CaMg2Bi2 (P-3m1), Te_Bi center, in the growth that favours it most by r2SCAN+rVV10 with HSE06 band edges (remark: further charges may be stable) => formation energy with Fermi level in mid gap 0.48 eV